formula	space group	theory	result
Hf2V2N3	Imm2, No. 44	r2SCAN meta-GGA	volume of the conventional unit cell (Z = 2) 161.0 Å³; volume per atom 11.50 Å³
Ru2TaNbO8	Immm, No. 71	DFT (PBE)	unit-cell volume 274.8 Å³; number of formula units Z 2
Hg4Sn2S5Te	P3m1	DFT (PBE)	cell volume V 284.3 Å³; number of atoms in the cell 12; volume per atom 23.69 Å³
V3Zn6Al2Ga	C2/m, No. 12	r²SCAN+D3(BJ)	cell volume V 322.5 Å³; number of atoms in the cell 24
VSi	P213, No. 198	PET-OMAD-S (machine-learned potential)	unit-cell volume (Z = 4) 103.6 Å³
SrCu2SiS3Se	P1	PET-OMat-S (machine-learned potential)	unit cell volume 173.1 Å³; number of formula units Z 1; volume per atom 21.63 Å³
Y7MoNi8Bi8	F-43m, No. 216	HSEsol	volume of the conventional unit cell (96 atoms) 2025 Å³; volume per atom 21.09 Å³
Cu3ZnAl2	Imma, No. 74	MACE-MPA-0 (machine-learned potential)	cell volume V 314.1 Å³; number of atoms in the cell 24